DFT results

formula & space group & case & theory & result \\
\hline
triclinic Ag2CdSnSe3S & P1 & (101) slab & r2SCAN+rVV10 & surface energy σ 0.44 J/m2 \\
orthorhombic In3As2Sb & Imm2 & - & PBEsol & lowest optical-branch frequency at the BZ center (negative for an imaginary mode) 42.58 1/cm; directionally averaged lattice thermal conductivity κ_L at room temperature 11.20 W m⁻¹ K⁻¹; average lattice thermal conductivity of the isotopically pure crystal at room temperature 11.22 W m⁻¹ K⁻¹ \\
monoclinic K3Sm(PO4)2 & P21/m & - & r²SCAN & K 3p orbital occupancy per atom 6.0; mean energy of the filled potassium 3p states measured from the valence band edge -11.46 eV; Sm 5d orbital occupancy per atom 1.2; mean energy of the filled samarium 5d states measured from the valence band edge -3.38 eV; P 3p orbital occupancy per atom 1.1; mean energy of the filled phosphorus 3p states measured from the valence band edge -4.76 eV \\
monoclinic TlNpVO6 & C2 & - & HSE06 & theoretical minimum direct energy gap 3.21 eV \\
tetragonal LaPd8Al4 & I4/mmm & - & r²SCAN & plasma frequency ω_p 4.45 eV; rms band velocity at the Fermi level 5.27 ×10⁵ m/s; ρ·λ 14.4 ×10⁻¹⁶ Ω m²; minimum plasma frequency 4.39 eV; Drude plasma energy (maximum over directions) 4.48 eV; best-axis ρλ 13.2 ×10⁻¹⁶ Ω m² \\
BaCa2Mg2Ga2 & R-3m & - & r²SCAN & absorptive part of the interband relative permittivity at 0.5 eV 20; absorptive part of the interband relative permittivity at 0.75 eV 21; absorptive part of the interband relative permittivity at 1 eV 24; absorptive part of the interband relative permittivity at 1.25 eV 19; absorptive part of the interband relative permittivity at 1.5 eV 18; absorptive part of the interband relative permittivity at 2 eV 20 \\
monoclinic SrY2Se4 & P2/m & - & HSE12s & theoretical minimum vertical band gap 2.111 eV \\
monoclinic Bi2CdSe4 & C2/m & - & r2SCAN+rVV10 & mean atomic volume 27.4 Å^3/atom \\